Y$_{3}$Ru$_{2}$Ga$_{4}$ (space group C2/m); DFT (r2SCAN); elastic tensor component C$_{46}$: 29.9 GPa
CrRh$_{6}$In$_{5}$ (space group Cmmm); DFT (r2SCAN); elastic tensor component C$_{11}$: 287 GPa; elastic tensor component C$_{12}$: 91.9 GPa; elastic tensor component C$_{13}$: 140 GPa; elastic tensor component C$_{22}$: 283 GPa; elastic tensor component C$_{23}$: 141 GPa; elastic tensor component C$_{33}$: 231 GPa
Ca$_{2}$In$_{5}$Ga (space group I4/mmm); DFT (r2SCAN); elastic tensor component C$_{11}$: 80.7 GPa; elastic tensor component C$_{12}$: 23.0 GPa; elastic tensor component C$_{13}$: 27.1 GPa; elastic tensor component C$_{33}$: 70.6 GPa; elastic tensor component C$_{44}$: 29.0 GPa; elastic tensor component C$_{66}$: 23.4 GPa
La$_{2}$Ni$_{3}$AgAs$_{4}$ (space group P$\bar{4}$m2); DFT (r2SCAN); elastic tensor component C$_{11}$: 168 GPa; elastic tensor component C$_{12}$: 81.6 GPa; elastic tensor component C$_{13}$: 85.1 GPa; elastic tensor component C$_{33}$: 170 GPa; elastic tensor component C$_{44}$: 59.0 GPa; elastic tensor component C$_{66}$: 39.9 GPa
TiTeSe$_{4}$ (space group Imma); r2SCAN+rVV10; elastic tensor component C$_{11}$: 89.1 GPa; elastic tensor component C$_{12}$: 16.8 GPa; elastic tensor component C$_{13}$: 20.7 GPa; elastic tensor component C$_{22}$: 56.0 GPa; elastic tensor component C$_{23}$: 27.9 GPa; elastic tensor component C$_{33}$: 65.5 GPa
defect chalcopyrite cadmium indium selenide; r2SCAN+rVV10 and r2SCAN; elastic tensor component C$_{16}$: 0.6 GPa
Na4Ni(P2O7)F2 (space group Imma); r2SCAN+U; elastic tensor component C$_{44}$: 33.1 GPa; elastic tensor component C$_{55}$: 28.5 GPa; elastic tensor component C$_{66}$: 24.9 GPa
Ag$_{2}$CuGaS$_{4}$ (space group I$\bar{4}$); DFT (r2SCAN); elastic tensor component C$_{16}$: -1.0 GPa